DFT results

Within r2SCAN+U, Cu2K3F7 (I4/mmm) is found to have a magnetic moment of 0.00 μ_B/atom.
AgNi2VS4 (P-42m) (+2.4% uniaxial strain along [110], other dimensions held) was studied in DFT-PBEsol, where its magnetic moment equals 0.19 μ_B/atom.
Within RPBE, CrNaSi2O6 (C2/c) is found to have a magnetic moment of 0.30 μ_B/atom.
Within DFT-r2SCAN, HgAg2SiS4 (I-42m) is found to have a magnetic moment of 0.00 μ_B/atom.
Within DFT-r2SCAN, Zn2Ni9Fe (P4/mmm) (-2% biaxial strain parallel to (001)) is found to have a magnetic moment of 0.64 μ_B/atom.
Within r2SCAN+rVV10, BiRb2Te2 (Cmc2_1) is found to have a magnetic moment of 0.00 μ_B/atom.
Within HSE06+D3(BJ), VW2S5Te (Cm) is found to have a magnetic moment of 0.11 μ_B/atom.
Within DFT-r2SCAN, ZnGa2SiP4 (I-42m) is found to have a magnetic moment of 0.00 μ_B/atom.